Calculated properties

When YTiB4 (Pmmm) is calculated with RPA@r2SCAN, the energy of mixing from YB2 and TiB2 in the P6/mmm structure is 83.46 meV/atom.

When La2PdPt3Ga2 (P3m1) is calculated with r2SCAN, the states at the Fermi level per eV per atom of its element (La 5d) is 0.49, the states at the Fermi level per eV per atom of its element (La 4f) is 0.078, the states at the Fermi level per eV per atom of its element (Pd 4d) is 0.14, the states at the Fermi level per eV per atom of its element (Pt 5d) is 0.16, the states at the Fermi level per eV per atom of its element (Ga 4s) is 0.049 and the states at the Fermi level per eV per atom of its element (Ga 4p) is 0.53.

We ran r2SCAN on Ti2TaAl (P4/mmm) (remark: metallic, and in good metals electrons carry most of the heat) and found that its bulk over shear modulus is 2.20, its longitudinal sound speed is 5.11 km/s, its transverse sound speed is 2.72 km/s, its mean sound speed is 3.04 km/s, its Debye temperature is 352 K and its minimum lattice thermal conductivity is 0.89 W/(m K).

When ZnNiCr4S8 (F-43m) is calculated with r2SCAN (remark: elastically unstable), the elastic constant (C11) is 107 GPa, the elastic constant (C12) is 85.3 GPa and the elastic constant (C44) is 34.7 GPa.

We ran r2SCAN with HSE06 band edges on C on the O site in two-layer pseudowollastonite (CaSiO3) (8f site at (0.11, 0.31, 0.75)) (remark: further charges may be stable) and found that its transition level below conduction band (+4/+3) is 6.03 eV, its transition level above valence band (+3/+2) is 0.84 eV, its transition level below conduction band (+3/+2) is 5.70 eV, its transition level above valence band (+2/+1) is 1.66 eV and its transition level below conduction band (+2/+1) is 4.88 eV.

We ran SOGGA on Cu3GeS4 (I-42m) and found that its theoretical band gap is 0.00 eV.

We ran r2SCAN with HSE06 band edges on antisite Ge on the S sublattice in Ag2GeS3 (Cmc2_1) (Wyckoff position 4a (0, 0.36, 0.83)) and found that its transition level above valence band (0/-1) is 1.19 eV and its transition level below conduction band (0/-1) is 0.45 eV.

When a dilute Cu solute in YCoC (P4_2/mmc) is calculated with r2SCAN, the heat of solution of Cu is 0.23 eV, the heat of solution of Cu at saturation is 0.40 eV, the change of volume by one atom of Cu is 1.5 Å³ and the excess of the heat at saturation over that from the element is 0.17 eV.

We ran HSE06 on CaIn2O4 (Fd-3m) (remark: without LO-TO splitting) and found that its top optical phonon is 605 cm⁻¹.

When Na2TlGdCl6 (P2_1) is calculated with an estimate of Ce³⁺'s light (r2SCAN+U ΔSCF and a learned potential's force constants), the estimated Stokes shift of Ce³⁺ is 0.14 eV and the estimated width of each of Ce³⁺'s two emission bands at 300 K is 145 meV.

We ran HSE06 on Mn2O3(OH) (Pmc2_1) and found that its sizes of the largest moments within atomic spheres (Mn) is 3.30 μB.

When Ba2Pt4ZnIn3 (P-4m2) is calculated with r2SCAN, the electrons per atom (filled shells, In 5s) is 1.4, the band centre from the Fermi level (filled shells, In 5s) is -5.78 eV, the electrons per atom (filled shells, In 5p) is 2.2 and the band centre from the Fermi level (filled shells, In 5p) is -3.04 eV.